double perovskite Ca2FeSbO6 was studied in r2SCAN+U, where its hole eff. mass (2° from ab-plane normal) equals 0.88 m_e, its b-axis hole effective mass equals 1.9 m_e and its m* of holes at 2° from the a-axis equals 2.0 m_e.